Simulation summary

KAlO2 (space group Pna21); DFT-LDA; conventional cell volume (16 atoms): 224.0 Å³
RbLiSnBrCl5 (space group P1); GGA-PBEsol; unit cell volume (Z = 1): 271.4 Å³; volume per atom: 30.16 Å³
Cr1 O48 Pb16 Zr15 (space group P1, no. 1); r²SCAN; volume of the conventional unit cell: 1150 Å³; number of formula units Z: 1
BaPbHf2S6 (space group P4/mmm); MACE-MPA-0 (machine-learned potential); unit cell volume (10 atoms): 245.3 Å³
Ba2NbO(PO4)2F (space group P21); r²SCAN; volume of the conventional unit cell: 461.4 Å³; number of atoms in the cell: 30; volume per atom: 15.38 Å³
Fe1 Ni1 P1 (space group P6̄2m, no. 189); HSE (remark: doubtful); volume of the conventional unit cell: 106.6 Å³; number of formula units Z: 3; volume per atom: 11.85 Å³
Ge13C3 (space group Cm); PET-OMat-S (machine-learned potential); cell volume: 610.8 Å³; number of atoms in the cell: 32; volume per atom: 19.09 Å³
delta′-niobium(III) nitride; DFT-LDA; volume of the unit cell: 40.63 Å³; number of formula units Z: 2; volume per atom: 10.16 Å³